Calculated properties

Within r2SCAN+rVV10, NaAg2IrBr8 (sodium silver iridium bromide) in P-1 is found to have an average Na Bader charge of 0.87 e, an average Ag Bader charge of 0.62 e, an average Ir Bader charge of 0.73 e and an average Br Bader charge of -0.35 e.
Ag2MgSnTe4 in I-42m was studied in r2SCAN+rVV10, where its energy above the ground-state hull equals 42 meV atom⁻¹, its cohesion energy equals 3.04 eV per atom, its mass per unit volume equals 5.46 g cm⁻³ and its SOC-corrected formation energy equals -0.334 eV per atom.
amorphous Al46Pb23Ge16Zr15 oxide was studied in r2SCAN+rVV10 (remark: a learned potential made the glass), where its mean Born charge of Al equals 2.80 e, its mean Born charge of Ge equals 3.33 e, its mean Born charge of O equals -2.09 e, its mean Born charge of Pb equals 2.95 e and its mean Born charge of Zr equals 4.69 e.
Within r2SCAN+rVV10, Im-3m Ra(111) on C2/c SrSiO3(10-1) is found to have a minimum distance across the interface d_min of 2.77 Å and an interface dipole Δ of 0.06 eV.
GeSe2 in P41212 was studied in PBEsol, where its mean atomic volume equals 26.2 A^3/atom.
Within HSE06, Hf2N2Se in Immm is found to have a theoretical direct gap Eg^dir of 2.94 eV, a theoretical electronic band gap Eg with SOC included of 2.92 eV and a theoretical smallest same-k valence-to-conduction gap with SOC of 2.92 eV.
Cu2CdGeSeS3 in Cm was studied in r²SCAN, where its heat of formation equals -0.49 eV per atom.
RbBF4 in Pnma was studied in r²SCAN, where its vibrational free energy F_vib at T = 50 K equals 71 meV atom⁻¹, its vibrational free energy F_vib at T = 100 K equals 67 meV atom⁻¹, its vibrational free energy F_vib at T = 200 K equals 49 meV atom⁻¹, its vibrational free energy F_vib at T = 298 K equals 24 meV atom⁻¹, its vibrational free energy F_vib at T = 600 K equals -88 meV atom⁻¹ and its vibrational free energy F_vib at T = 1000 K equals -290 meV atom⁻¹.
Within r²SCAN, Rb2NaCu2Br6 (rubidium sodium copper bromide) in C2/m is found to have a mean local plus induced spin moment per Cu atom of 0.50 μ_B.
Within r²SCAN, AlWO3 (aluminum tungsten oxide) in R-3 is found to have a bulk elastic modulus of 277 GPa.
A random alloy of Ca0.5Sr0.5Rh2Ge2 in I4/mmm was studied in r²SCAN, where its mixing energy per atom (ΔE_mix) equals 4.4 meV atom⁻¹, its interaction parameter Ω equals 0.087 eV per shared site, its mass per unit volume equals 7.47 g cm⁻³ and its relative volume of mixing ΔV_mix/V_Vegard equals -0.2 %.
YFe4Ge2 (yttrium iron germanide) in P42/mnm was studied in r²SCAN, where its root-mean-square displacement of Y along one axis at 298 K equals 0.081 Å, its root-mean-square displacement of Fe along one axis at 298 K equals 0.090 Å and its root-mean-square displacement of Ge along one axis at 298 K equals 0.085 Å.
Within HSE06, AlGePo in R-3m is found to have a heat of formation of -0.23 eV per atom.
Within r²SCAN, Ba9Nb10O30 (barium niobium oxide) in P-1 is found to have a 5p-projected electron count per Ba site in the occupied bands of 5.9, a normalized first moment of the occupied Ba 5p projected density of states about EF of -13.69 eV, a 4d-projected electron count per Nb site in the occupied bands of 2.8, a normalized first moment of the occupied Nb 4d projected density of states about EF of -5.31 eV, a 2p-projected electron count per O site in the occupied bands of 5.0 and a normalized first moment of the occupied O 2p projected density of states about EF of -5.48 eV.
Within HSE06, CdPbPAs in I212121 is found to have a theoretical energy band gap of 0.00 eV.
Within r²SCAN, La2Pt6Ge (lanthanum platinum germanide) in C2/m is found to have a density of states at the Fermi level of 0.39 per eV per atom.
Al2Rb2Sb2O7 in P-3m1 (300 K) was studied in r²SCAN, where its frequency below which phonons contribute 50% of κL in 100 nm grains equals 60 1/cm and its frequency below which phonons contribute 90% of κL in 100 nm grains equals 184 1/cm.
CeMg2Ag4 in I4/mmm was studied in r²SCAN, where its net spin moment equals 0.00 μB/atom.
Within r²SCAN, Ba3PtO6 (barium platinum oxide) in C2/m is found to have a plasma frequency of 0.96 eV, a square root of the mean-square Fermi velocity of 1.20 ×10⁵ m/s, a ρ0λ product of 72.7 ×10⁻¹⁶ Ω m², a lowest free-carrier plasma energy of 0.77 eV, a plasma frequency along the direction where it is highest of 1.10 eV and a resistivity–mean free path product along the best axis of 56.1 ×10⁻¹⁶ Ω m².
AuAsS in Pca21 (600 K) was studied in r2SCAN+rVV10, where its median mean free path (MFP) of heat-conducting phonons equals 46 nm, its κ-weighted median phonon speed equals 2.1 km/s and its thermal-conductivity-weighted median phonon lifetime equals 22 ps.
CaLaGaO4 (calcium lanthanum gallium oxide) in Pnma was studied in r²SCAN, where its spontaneous polarisation equals 0.0 μC cm⁻².
Within r²SCAN, CeAc2N3 (cerium actinium nitride) in Cmc21 is found to have an energy above the ground-state hull of 47 meV atom⁻¹, a cohesion energy of 5.61 eV per atom, a mass per unit volume of 7.55 g cm⁻³ and a SOC-corrected formation energy of -1.385 eV per atom.
intermetallic Fe5Ni7 in C2/m was studied in r²SCAN, where its shear modulus equals 67.4 GPa, its Young's modulus equals 181 GPa, its ν equals 0.35, its mass per unit volume equals 8.60 g cm⁻³, its bulk modulus (K) equals 194 GPa and its elastic anisotropy (universal index) equals 3.7.
NaCrP2S6 in P21/c was studied in r2SCAN shifted to the HSE06 gap, where its long-wavelength refractive index equals 2.35, its optical dielectric constant equals 5.54, its n at 589 nm equals 2.53, its double refraction at long wavelengths equals 0.349, its birefringence at 589 nm equals 0.466 and its reciprocal dispersive power equals 8.0.
FeRh4CuGa2 in P4/mmm was studied in PET-OMat-S (machine-learned potential), where its Voigt–Reuss–Hill shear modulus equals 75.31 GPa, its Young's modulus (Voigt–Reuss–Hill average) equals 199.5 GPa, its elastic stiffness c11 equals 310.9 GPa, its elastic stiffness c12 equals 100.7 GPa, its elastic stiffness c13 equals 157.5 GPa and its elastic stiffness c33 equals 251.2 GPa.
Mg2SbSe in R-3m was studied in r²SCAN, where its width of the photon-energy range with hyperbolic dispersion equals 0.84 eV and its average interband ε₂ between 800 and 2500 nm equals 3.1.
Fe8O9 (iron oxide) in P-1 was studied in r2SCAN+U, where its heat of formation equals -1.48 eV per atom.
Within BEEF-vdW, intermetallic SrMgPdZn in R3m is found to have a mean atomic volume of 25.3 A^3/atom.
A (103)-oriented surface of intermetallic RhIrAl2 in P4/mmm was studied in r²SCAN, where its WF equals 4.54 eV.
intermetallic CaPdCu in Imma was studied in PBEsol, where its heat of formation equals -0.48 eV per atom.
Within r²SCAN, AlCaPO in Pmc21 (remark: signs depend on the cell's orientation) is found to have a second-order non-linear optical coefficient d33 of -3.07 pm/V, a second-order non-linear optical coefficient d32 of 1.51 pm/V and a second-order non-linear optical coefficient d31 of 1.13 pm/V.
Within HSE06 + spin-orbit coupling, electrons in intermetallic Ca2Bi in I4/mmm is found to have a highest power factor normalised by the relaxation time at 900 K with a Seebeck coefficient of magnitude no less than 100 microvolts per K of 24 ×10¹⁰ W/(m K² s).